Calculated properties

CaMg₂Au₃ (P4/mmm); rMS-RPBEl; unit-cell volume (6 atoms): 119.1 Å³; volume per atom: 19.85 Å³
ZrTeSe (P3m1); optB86b-vdW; unit-cell volume: 82.77 Å³; number of atoms in the cell: 3; volume per atom: 27.59 Å³
Cu₄ZnO₃ (Pmmm); r²SCAN; unit-cell volume: 896.8 Å³; number of atoms in the cell: 80; volume per atom: 11.21 Å³
Sc₄Se₅S (F222); r2SCAN+rVV10; unit-cell volume: 1868 Å³; number of formula units Z: 8
Zn₃Al₂As₄ (P4̄2m); r2SCAN+rVV10; unit-cell volume (Z = 1): 188.6 Å³; volume per atom: 20.96 Å³
YScIn₆ (P4/mmm); DFT-LDA; unit-cell volume: 180.3 Å³; number of atoms in the cell: 8
Y₅Si₃N₉ (Cmce); r²SCAN; unit-cell volume (Z = 8): 1718 Å³; volume per atom: 12.63 Å³
NiInAsO6 (P-31c); r2SCAN+rVV10; unit-cell volume: 182.7 Å³; number of formula units Z: 2
Pt6CuGa2 (P42/mnm); r²SCAN; unit-cell volume (Z = 2): 262.4 Å³
CaAgAl (P6̄m2); r²SCAN; unit-cell volume: 68.73 Å³; number of atoms in the cell: 3
NiAgCu2 (P2/m); vdW-DF3-opt1; unit-cell volume: 50.16 Å³; number of atoms in the cell: 4
RhCu (Cmmm); r²SCAN; unit-cell volume: 52.17 Å³; number of atoms in the cell: 4
MoCu2Al (Cmmm); GGA-PBEsol; unit-cell volume (8 atoms): 103.5 Å³
NiFe (Pm3̄m); EAM (force field); unit-cell volume: 21.66 Å³; number of atoms in the cell: 2
Si4Ge3C (P-43m); GGA-PBEsol; unit-cell volume: 147.3 Å³; number of atoms in the cell: 8
SbAlPAs (P3m1); GGA-PBE; unit-cell volume: 115.0 Å³; number of formula units Z: 1